With rVV10, we obtain for nitrogen dioxide in No. 204 (at 1 GPa) a lowest zone-centre optic mode frequency (negative when imaginary) of 67.86 cm⁻¹.